DFT results

GaIn3P3Sb (space group R3m) by r2SCAN meta-GGA => volume of the conventional unit cell (hexagonal axes, 24 atoms) 635.6 Å³
CuAg9 (space group C2/m) by DFT (PBEsol) => conventional cell volume 323.2 Å³, number of atoms in the cell 20, volume per atom 16.16 Å³
Sn2V (space group Fddd) by DFT (PBEsol) => volume of the conventional unit cell 944.3 Å³, number of formula units Z 16
Au3Pd (space group Fmmm) by HSE06 hybrid DFT => volume of the unit cell 269.6 Å³, number of atoms in the cell 16, volume per atom 16.85 Å³